First-principles data

Cu4Au3Zn4 (Immm, #71) by r²SCAN => permittivity at 633 nm (ε1) -12, permittivity at 633 nm (ε2) 14